With HSE06 + spin-orbit coupling, we obtain for electron transport in dreyerite (VBiO4) a 900 K Seebeck coefficient when doped to 1e+18 carriers per cubic centimeter of -770 μV/K, a 900 K Seebeck coefficient when doped to 1e+19 carriers per cubic centimeter of -572 μV/K, a 900 K Seebeck coefficient when doped to 1e+20 carriers per cubic centimeter of -374 μV/K and a 900 K Seebeck coefficient when doped to 1e+21 carriers per cubic centimeter of -175 μV/K.
Calculations on hole transport in Rb2Si2O5 (C2/c) with HSE06 + spin-orbit coupling (remark: The holes are so heavy that they may hop rather than move in bands, which the calculation assumes) yield a 900 K Seebeck coefficient when doped to 1e+18 carriers per cubic centimeter of 805 μV/K, a 900 K Seebeck coefficient when doped to 1e+19 carriers per cubic centimeter of 607 μV/K, a 900 K Seebeck coefficient when doped to 1e+20 carriers per cubic centimeter of 409 μV/K and a 900 K Seebeck coefficient when doped to 1e+21 carriers per cubic centimeter of 212 μV/K.
Calculations on electron transport in InOBr (Pmmn) with r2SCAN + spin-orbit coupling yield a 900 K Seebeck coefficient when doped to 1e+18 carriers per cubic centimeter of -479 μV/K, a 900 K Seebeck coefficient when doped to 1e+19 carriers per cubic centimeter of -284 μV/K and a 900 K Seebeck coefficient when doped to 1e+20 carriers per cubic centimeter of -116 μV/K.
With r2SCAN + spin-orbit coupling, we obtain for electron transport in Ta2La2CaN6 (I4/mmm) (remark: The undoped crystal's own electrons and holes change the coefficient by 10 μV/K or more up to 10¹⁹ per cm³ at 600 K and up to 10¹⁹ at 900 K, and the second set's often at heavier doping and lower temperature too. Those values hang on the gap, and on giving electrons and holes the same relaxation time. r2SCAN usually makes a gap too narrow. HSE06 gives these bands a gap of 0.78 eV) a 900 K Seebeck coefficient when doped to 1e+18 carriers per cubic centimeter of -149 μV/K, a 900 K Seebeck coefficient when doped to 1e+19 carriers per cubic centimeter of -189 μV/K, a 900 K Seebeck coefficient when doped to 1e+20 carriers per cubic centimeter of -191 μV/K and a 900 K Seebeck coefficient when doped to 1e+21 carriers per cubic centimeter of -73 μV/K.
Calculations on hole transport in LiHC2O2 (P-1) with r2SCAN + spin-orbit coupling yield a 900 K Seebeck coefficient when doped to 1e+18 carriers per cubic centimeter of 889 μV/K, a 900 K Seebeck coefficient when doped to 1e+19 carriers per cubic centimeter of 690 μV/K, a 900 K Seebeck coefficient when doped to 1e+20 carriers per cubic centimeter of 492 μV/K and a 900 K Seebeck coefficient when doped to 1e+21 carriers per cubic centimeter of 295 μV/K.
Calculations on hole transport in AuCaSb (P6_3mc) with r2SCAN + spin-orbit coupling (remark: The undoped crystal's own electrons and holes change the coefficient by 10 μV/K or more up to 10²⁰ per cm³ at 300 K, up to 10²⁰ at 600 K and up to 10²⁰ at 900 K, and the second set's often at heavier doping and lower temperature too. Those values, of which some even have their sign reversed, hang on the overlap, and on giving electrons and holes the same relaxation time. r2SCAN can close a real gap) yield a 900 K Seebeck coefficient when doped to 1e+18 carriers per cubic centimeter of -22 μV/K, a 900 K Seebeck coefficient when doped to 1e+19 carriers per cubic centimeter of -18 μV/K and a 900 K Seebeck coefficient when doped to 1e+20 carriers per cubic centimeter of 21 μV/K.
With HSE06 + spin-orbit coupling, we obtain for holes in KSb4F13 (I4/m) (remark: The holes are so heavy that they may hop rather than move in bands, which the calculation assumes) a 900 K Seebeck coefficient when doped to 1e+18 carriers per cubic centimeter of 830 μV/K, a 900 K Seebeck coefficient when doped to 1e+19 carriers per cubic centimeter of 631 μV/K, a 900 K Seebeck coefficient when doped to 1e+20 carriers per cubic centimeter of 433 μV/K and a 900 K Seebeck coefficient when doped to 1e+21 carriers per cubic centimeter of 238 μV/K.
Calculations on hole transport in InCdSbTe (R3m) with HSE06 + spin-orbit coupling yield a 900 K Seebeck coefficient when doped to 1e+18 carriers per cubic centimeter of 298 μV/K, a 900 K Seebeck coefficient when doped to 1e+19 carriers per cubic centimeter of 359 μV/K, a 900 K Seebeck coefficient when doped to 1e+20 carriers per cubic centimeter of 190 μV/K and a 900 K Seebeck coefficient when doped to 1e+21 carriers per cubic centimeter of 70 μV/K.